First-principles data

Task: estimate the HSE06 result for Ra2ZnSeO6 (space group Fm-3m, No. 225).
Answer: cell volume 532.4 Å³ and number of formula units Z 4